With r²SCAN, we obtain for scandium trihydride [Fm-3m] a Sc-3d N(EF) per eV per Sc atom of 0.72 and a H-1s N(EF) per eV per H atom of 0.007.